With r2SCAN, we obtain for orthorhombic Cs2PdAuO4 (space group Amm2, #38) a ΔE_hull of 27 meV per atom, an atomisation energy per atom of 3.45 eV/atom, a mass per unit volume of 5.38 g/cm³ and a ΔHf (incl. SOC) of -0.933 eV/atom.
Calculations on hexagonal BaCa2Y6O12 (space group P-6, #174) with r2SCAN yield a ΔE_hull of 39 meV per atom, an atomisation energy per atom of 6.71 eV/atom and a mass per unit volume of 5.14 g/cm³.
With r2SCAN+rVV10, we obtain for monoclinic CsBe2Br5 (space group C2, #5) a ΔE_hull of 0.0 meV per atom, an atomisation energy per atom of 3.41 eV/atom and a mass per unit volume of 3.99 g/cm³.
Calculations on monoclinic Sr3Ga2N4 (space group C2/c, #15) with r2SCAN yield a ΔE_hull of 12 meV per atom, an atomisation energy per atom of 4.14 eV/atom and a mass per unit volume of 5.40 g/cm³. Measurements on Sr3Ga2N4 (orthorhombic) find a density of 5.204 g/cm³ (calculated from X-ray cell).
With r2SCAN, we obtain for monoclinic Ba2Fe2As2N (space group C2/m, #12) a ΔE_hull of 0.0 meV per atom, an atomisation energy per atom of 4.29 eV/atom and a mass per unit volume of 5.89 g/cm³.
Calculations on orthorhombic Ag7S2BrCl2 (space group Imm2, #44) with r2SCAN yield a ΔE_hull of 63 meV per atom, an atomisation energy per atom of 2.79 eV/atom and a mass per unit volume of 5.70 g/cm³.
With r2SCAN+rVV10, we obtain for tetragonal NH4AlBr4 (space group I4_1/a, #88) a ΔE_hull of 0.0 meV per atom, an atomisation energy per atom of 3.27 eV/atom and a mass per unit volume of 2.98 g/cm³.
Calculations on rhombohedral Eu3As2S8 (space group R-3c, #167) with r2SCAN+rVV10 yield a ΔE_hull of 39 meV per atom, an atomisation energy per atom of 4.15 eV/atom and a mass per unit volume of 4.41 g/cm³.